Calculated properties

formula  space group  system  method  remark  result  lab value
YGeSi  Cmcm, no. 63  -  DFT (r2SCAN)  -  C44 56.8 GPa; C55 76.1 GPa; C66 63.6 GPa  -
tetragonal Mo3B2(201)/cubic NiO(100)  -  -  r2SCAN+rVV10  -  shortest nearest-neighbour distance across the interface 2.12 Å; potential step due to the interface dipole 1.01 eV  -
dicobalt arsenide (Co2As)  Amm2, no. 38  (131) surface, terminated by 2 As, with Co beneath  DFT (r2SCAN)  -  WF 4.65 eV  -
TiVGaC  Pnma, no. 62  -  DFT (r2SCAN)  -  enthalpy of formation -0.73 eV/atom  -
rhombohedral Sb(0001)/tetragonal SnO2(101)  -  -  r2SCAN+rVV10  -  shortest nearest-neighbour distance across the interface 2.39 Å; potential step due to the interface dipole -1.62 eV  -
W2RuPt  Cmmm, no. 65  -  DFT (PBEsol)  -  electron-phonon resistivity at 300 K 9.5 μΩ-cm  -
CsAgCl3  I4/mmm, no. 139  -  r2SCAN + spin-orbit coupling  The undoped crystal's own electrons and holes change the coefficient by 10 μV/K or more up to 10²¹ per cm³ at 300 K, up to 10²¹ at 600 K and up to 10²¹ at 900 K, and the second set's often at heavier doping and lower temperature too. Those values, of which some even have their sign reversed, hang on the overlap, and on giving electrons and holes the same relaxation time. r2SCAN can close a real gap. HSE06 gives these bands no gap  intrinsic thermopower at 300 K -9 μV/K; intrinsic thermopower at 600 K -15 μV/K; intrinsic thermopower at 900 K -14 μV/K  -
Ca6PtAg5  Cmmm, no. 65  (010) surface, slab: large  DFT (r2SCAN)  -  r2SCAN Ead(H2O) -0.83 eV; r2SCAN Ead(NH3) -0.76 eV; adsorption energy of H2O relative to that of NH3 at the r²SCAN level -0.070 eV  -
K2SnO3  Pnma  -  DFT (r2SCAN)  -  energy above the ground-state hull 0.0 meV per atom; energy of cohesion 4.03 eV/atom; calculated density 3.88 g/cm³; E_form (SOC) -1.778 eV/atom  density = 3.83 g/cm³ (X-ray density, X-ray diffraction)
Pt2Ni3CuAl6  Cm, no. 8  -  HSEsol  -  mean density of states in a window of roughly ±0.4 eV centred on EF 0.221 states/eV per atom  -
Mg2Au3Al5  Cmc21  -  DFT (r2SCAN)  -  electron occupation of the 5d subshell per gold atom 9.6; occupied Au 5d band center relative to the Fermi level -5.99 eV; electron occupation of the 3p subshell per aluminum atom 2.5; occupied Al 3p band center relative to the Fermi level -3.74 eV  -
TiV3In2C2  P3m1, no. 156  zirconium substituting for titanium (Zr_Ti), 1/4 substitution  hybrid DFT (HSE06)  doubtful: it includes the strain energy of another functional's geometry  substitution energy 0.48 eV  -
CaPbTi2O6  Pmc21  -  hybrid DFT (HSE06)  -  calculated direct band gap 3.67 eV; calculated density 6.16 g/cm³  -
UCo2Ge2  I4/mmm, no. 139  -  DFT (r2SCAN)  -  G 70.4 GPa; Young's modulus (Y) 180 GPa; Poisson's ratio ν 0.28; calculated density 10.4 g/cm³; bulk modulus B 134 GPa; universal anisotropy index A^U 0.08  -
Zr3Ni4Bi4  I-42m, no. 121  300 K  DFT (r2SCAN)  -  3rd-order/2nd-order force ratio in percent for thermal displacements with classical statistics 14; percent of heat-carrying phonon scattering due to four-phonon processes 3; coherence contribution to lattice thermal conductivity in percent 2  -
HfWTc2  Fm-3m  -  r2SCAN+DMFT at 600 K with a fixed double counting  -  smaller of the magnetic-ion shares of the valence and conduction band edge states in DMFT, taken as 0 when no gap exists or a wide band sets it 0.00 %  -
Nb2Ni  Fmmm, no. 69  Fmm2 site ordering  optB86b-vdW  -  mean density of states in a window of roughly ±0.4 eV centred on EF 0.878 states/eV per atom  -
Mg3RhAu2Ga3  P-62m, no. 189  -  DFT (r2SCAN)  -  electron occupation of the 4d subshell per rhodium atom 8.5; occupied Rh 4d band center relative to the Fermi level -2.77 eV; electron occupation of the 5d subshell per gold atom 9.7; occupied Au 5d band center relative to the Fermi level -5.38 eV; electron occupation of the 4s subshell per gallium atom 1.4; occupied Ga 4s band center relative to the Fermi level -6.58 eV  -
K4PoSe  P4/mmm, no. 123  -  r2SCAN+rVV10  -  EFG tensor eigenvalue Vzz for K -0.49 ×10²¹ V/m²; EFG asymmetry parameter η at the K site 0.93; K quadrupolar coupling magnitude 0.717 MHz; highest-frequency K NQR line 0.406 MHz; EFG tensor eigenvalue Vzz for Po 8.03 ×10²¹ V/m²; EFG asymmetry parameter η at the Po site 0.00  -
Mg4SiS6  Cc, no. 9  -  r2SCAN shifted to the HSE06 gap  -  n∞ 2.09; high-frequency dielectric constant 4.35; n(589 nm) 2.15; long-wavelength birefringence 0.015; birefringence Δn at 589 nm 0.017; Abbe number Vd 25  -
Sr2ZnN2  I4/mmm, no. 139  lithium substituting for zinc (Li_Zn), defect formation energy minimized over growth conditions  r2SCAN with HSE06 band edges  -  defect formation energy of the 0 charge state for EF at the valence band edge 1.77 eV; defect formation energy of the -1 charge state for EF at the valence band edge 1.83 eV  -
CoIr2Ga3  P4/mmm, no. 123  -  DFT (r2SCAN)  -  DOS at the Fermi level 0.23 per eV per atom  -
ZnSnS3  R-3  -  hybrid DFT (HSE06)  -  calculated smallest direct gap 2.321 eV  -
Au3ZnGa2  Pmmn, no. 59  -  DFT (r2SCAN)  -  bare Drude plasma energy 5.94 eV; lowest unscreened intraband plasma energy over electric-field directions 5.82 eV; energy of the lowest-lying plasmon 11.23 eV; Q_LSP (−ε′/ε″) at 633 nm 0.40; solar absorptivity of the opaque material 29 %; T_vis of a 10 nm film 14 %  -